Calculations on NiPtFeMn in P4mm, No. 99 with PET-OMat-S (machine-learned potential) (remark: not the ground state) yield a volume of the conventional unit cell (Z = 1) of 53.08 Å³. Calculations on BiAgCa$_2$ in P4/mmm, No. 123 with r²SCAN+rVV10 yield a unit cell volume of 108.7 Å³ and a number of formula units Z of 1. With r²SCAN+rVV10, we obtain for InCuSe$_2$ in C2/c, No. 15 a unit cell volume (Z = 16) of 1586 Å³ and a volume per atom of 24.78 Å³. With PBEsol, we obtain for α-SnWO$_4$ a cell volume of 326.4 Å³ and a number of atoms in the cell of 24. With PET-MAD-S 1.6 (machine-learned potential), we obtain for ScP$_2$S$_4$I in P4/mmm, No. 123 a unit cell volume of 196.3 Å³, a number of formula units Z of 1 and a volume per atom of 24.54 Å³. With PBEsol, we obtain for CuCr2S4 in P2/m a unit cell volume of 109.9 Å³ and a number of atoms in the cell of 7. Calculations on Si$_2$CGe in P3m1, No. 156 with PET-MAD-S 1.6 (machine-learned potential) yield a unit-cell volume (Z = 1) of 60.49 Å³. Calculations on AgAlTi$_2$ in P4/mmm, No. 123 with r²SCAN yield a volume of the unit cell of 65.44 Å³ and a number of atoms in the cell of 4. With PBEsol, we obtain for Cs2Ca2AsSb in P4mm a volume of the conventional unit cell of 233.1 Å³, a number of formula units Z of 1 and a volume per atom of 38.84 Å³. With PET-OMat-S (machine-learned potential), we obtain for Ta4Se3S3 in Pm a cell volume V of 193.1 Å³ and a number of formula units Z of 1. With r²SCAN+rVV10, we obtain for Tl in P63/mmc a cell volume of 58.06 Å³ and a number of atoms in the cell of 2. Calculations on Ni$_2$CeSiGe in I4mm, No. 107 with SevenNet-l3i5 (machine-learned potential) yield a volume of the unit cell of 160.8 Å³ and a number of formula units Z of 2. Calculations on ordered LuW$_{0.5}$Mo$_{0.5}$ in P4mm, No. 99 with r²SCAN yield a unit-cell volume (4 atoms) of 85.66 Å³. Calculations on NaAgPbSe2 in P2/c with BEEF-vdW yield a unit cell volume (Z = 2) of 290.9 Å³. Calculations on BeSrH$_4$ in I4$_1$/amd, No. 141 with r²SCAN+rVV10 yield a cell volume (24 atoms) of 251.5 Å³. Calculations on SnGe$_3$S$_2$Se$_2$ in R3m, No. 160 with PBEsol yield a unit cell volume (hexagonal axes) of 520.5 Å³ and a number of atoms in the cell of 24. Calculations on InAc$_3$Se$_6$ in Cmc2$_1$, No. 36 with r²SCAN+rVV10 yield a unit cell volume (Z = 4) of 1307 Å³ and a volume per atom of 32.67 Å³. Calculations on Pb$_2$Mg$_2$SSe$_3$ in P3m1, No. 156 with r²SCAN yield a unit cell volume (8 atoms) of 248.5 Å³. Calculations on B20 CoSi in P213 with r²SCAN yield a unit cell volume (Z = 4) of 84.08 Å³. With r²SCAN, we obtain for BiIn$_2$Te in R$\bar{3}$m, No. 166 a unit cell volume (hexagonal axes) of 364.4 Å³ and a number of formula units Z of 3. Calculations on Ga$_2$O$_3$ in Pbcn, No. 60 with r²SCAN yield a unit cell volume of 187.7 Å³ and a number of formula units Z of 4. With rVV10, we obtain for Zn3Ga3Te2SeI3 in P31m a conventional cell volume (12 atoms) of 374.6 Å³ and a volume per atom of 31.22 Å³. Calculations on 3R-WSe$_2$ in R3m, No. 160 with PBE+D3(BJ) yield a conventional cell volume (hexagonal axes) of 179.0 Å³, a number of atoms in the cell of 9 and a volume per atom of 19.88 Å³. Calculations on In$_5$S$_5$Cl in P2$_1$/m, No. 11 with r²SCAN+rVV10 yield a volume of the unit cell of 523.6 Å³ and a number of formula units Z of 2. Calculations on AlNbHfC in P$\bar{3}$m1, No. 164 with r²SCAN yield a cell volume of 124.0 Å³ and a number of atoms in the cell of 8. Calculations on anti-PbCl2-type Rb$_2$S with PBEsol yield a volume of the conventional unit cell (12 atoms) of 409.2 Å³. Calculations on marcasite-type RuP2 in Pnnm with CHGNet 0.3.0 (machine-learned potential) yield a unit cell volume of 90.20 Å³, a number of formula units Z of 2 and a volume per atom of 15.03 Å³. With MACE-MPA-0+D3(BJ) (machine-learned potential), we obtain for TaLaBa$_2$O$_6$ in C2/m, No. 12 a unit cell volume (Z = 2) of 326.3 Å³ and a volume per atom of 16.31 Å³. Calculations on Ag2Sr3O4Br2 in I4/mmm with rev-vdW-DF2 yield a volume of the conventional unit cell of 405.9 Å³ and a number of formula units Z of 2. Calculations on Li3Ag in Fm-3m with PBE+D3 yield a conventional cell volume of 247.0 Å³ and a number of formula units Z of 4. Calculations on Ru3Te5Se in Cm with PET-OMat-S (machine-learned potential) yield a cell volume V of 420.8 Å³ and a number of atoms in the cell of 18. Calculations on AlCo in R$\bar{3}$m, No. 166 with PET-OMat-S (machine-learned potential) yield a cell volume V (hexagonal axes) of 74.17 Å³ and a number of atoms in the cell of 6.